1. hexagonal CdAg [P-6m2]: PET-OMat-S (machine-learned potential) conventional cell volume (2 atoms) 39.25 Å³
2. Nb2CrRuN2 [P4mm]: r²SCAN unit-cell volume 69.07 Å³, number of formula units Z 1
3. IrCuAl2 [Cmme]: r2SCAN+rVV10 cell volume (Z = 4) 211.2 Å³
4. orthorhombic TiFe$_6$Al$_6$ [Immm]: r²SCAN unit-cell volume 348.9 Å³, number of formula units Z 2
5. triclinic Zr$_8$OsRu [P-1]: PET-OMat-S (machine-learned potential) volume of the conventional unit cell (Z = 1) 208.3 Å³
6. cubic V$_3$Ni$_2$SiO [Fd-3m]: r²SCAN unit cell volume 1229 Å³, number of atoms in the cell 112
7. monoclinic PtAg$_4$Sn [C2/m]: GGA-PBEsol volume of the unit cell 205.6 Å³, number of formula units Z 2
8. Zr2Ga3 [Cmcm]: HSE unit cell volume (Z = 4) 367.3 Å³, volume per atom 18.37 Å³